Calculated properties

CeSeBr (P21/c) by r2SCAN+rVV10 → average net Bader charge per Ce atom 1.87 e, average net Bader charge per Se atom -1.16 e, average net Bader charge per Br atom -0.71 e
V6AlSn (Pm-3) by r2SCAN → average net Bader charge per V atom 0.28 e, average net Bader charge per Al atom -0.39 e, average net Bader charge per Sn atom -1.31 e
La2Ni2In3 (C2/m) by r2SCAN → average net Bader charge per La atom 1.27 e, average net Bader charge per Ni atom -0.79 e, average net Bader charge per In atom -0.32 e
FePt3Zn (C2/c) by r2SCAN → average net Bader charge per Fe atom 0.93 e, average net Bader charge per Pt atom -0.53 e, average net Bader charge per Zn atom 0.66 e
Eu2CdP2 (Cmc21) by r2SCAN+rVV10 → average net Bader charge per Eu atom 1.34 e, average net Bader charge per Cd atom 0.31 e, average net Bader charge per P atom -1.50 e
CrZn3 (Cmcm) by r2SCAN → average net Bader charge per Cr atom 0.58 e, average net Bader charge per Zn atom -0.19 e
ZrIn5 (P4/mmm) by r2SCAN → average net Bader charge per Zr atom 0.82 e, average net Bader charge per In atom -0.16 e
HgPuRuO6 (C2/c) by r2SCAN+U → average net Bader charge per Hg atom 1.20 e, average net Bader charge per Pu atom 2.61 e, average net Bader charge per Ru atom 2.09 e, average net Bader charge per O atom -0.98 e